Computed values

Compound & Space group & Method & Correction by diffusion Monte Carlo to the cohesive energy [eV per atom] \\
\hline
Rb2K2OBr2 & I4/mmm & diffusion Monte Carlo on cohesion (with LDA's fixed nodes, against r2SCAN+rVV10) & -0.03 \\
Al$_2$AsP & I$\bar{4}$2d, tetragonal & diffusion Monte Carlo on cohesion (with LDA's fixed nodes, against r2SCAN) & 0.01 \\
fluorite-type SrCl2 & Fm-3m & diffusion Monte Carlo on cohesion (with LDA's fixed nodes, against r2SCAN) & 0.04 \\